tin dioxide (SnO₂) (space group P4₂/nmc) / HSE06 / cell volume 68.23 Å³ / number of atoms in the cell 6 / volume per atom 11.37 Å³
Ta₃MnLiNaO₈ (space group R3m) / PBEsol / cell volume (hexagonal axes, Z = 3) 501.7 Å³ / volume per atom 11.95 Å³
Hf₂LiN₃ (space group C2/m) / r2SCAN / cell volume 271.9 Å³ / number of atoms in the cell 24 / volume per atom 11.33 Å³
calcium tungstate (CaWO₄) (space group F4̄3m) / HSE06 / cell volume (Z = 4) 781.9 Å³